Computed values

PBE+D3(BJ) run on HfSeTe (P3m1, trigonal), freestanding sheet, number of layers: 4 finished: energy of cleavage = 0.48 J/m2
PET-MAD-S 1.6+D3(BJ) (machine-learned potential) run on Bi2SeTe2 (R3m, rhombohedral), freestanding sheet, number of layers: 2 finished: energy of cleavage = 0.36 J/m2
MACE-MPA-0+D3(BJ) (machine-learned potential) run on HfPtS2Se2 (Pm), sheet, 2 layers finished: energy of cleavage = 0.58 J/m2
DFT (LDA) run on BN (P-6m2), sheet, 1 layer finished: energy of cleavage = 0.16 J/m2
SevenNet-l3i5+D3(BJ) (machine-learned potential) run on BiAsSe2Te (R3m, rhombohedral), freestanding sheet, number of layers: 2 finished: energy of cleavage = 0.34 J/m2
vdW-DF-cx run on 2H-TaS2 (P63/mmc, hexagonal), freestanding sheet, 1L finished: energy of cleavage = 0.47 J/m2
rev-vdW-DF2 run on alpha-SnSe, freestanding sheet, number of layers: 3 (remark: doubtful) finished: energy of cleavage = 0.48 J/m2
PBE+D3(BJ) run on orthorhombic As, freestanding sheet, number of layers: 4 finished: energy of cleavage = 0.68 J/m2
rev-vdW-DF2 run on rhombohedral graphite (C) (R-3m, rhombohedral), freestanding sheet, 1L finished: energy of cleavage = 0.36 J/m2
r2SCAN+D3(BJ) run on Sb4S3Se3 (P2/m), sheet, 3 layers finished: energy of cleavage = 0.26 J/m2
DFT (LDA) run on SnMoS4 (Cm), sheet, 2 layers finished: energy of cleavage = 0.45 J/m2
PBE+D3(BJ) run on BiSb3Se3Te3 (Pm, monoclinic), freestanding sheet, number of layers: 2 finished: energy of cleavage = 0.45 J/m2
MACE-MPA-0+D3(BJ) (machine-learned potential) run on γ-GaSe (R3m, rhombohedral), freestanding sheet, number of layers: 2 finished: energy of cleavage = 0.34 J/m2
rVV10 run on CdAgSb3 (I4mm, tetragonal), freestanding sheet, number of layers: 2 finished: energy of cleavage = 0.56 J/m2
PBE+D3(BJ) run on VSSe (P63mc, hexagonal), freestanding sheet, number of layers: 3 finished: energy of cleavage = 0.63 J/m2
rev-vdW-DF2 run on Sn2SSe (Amm2, orthorhombic), freestanding sheet, number of layers: 4 finished: energy of cleavage = 0.50 J/m2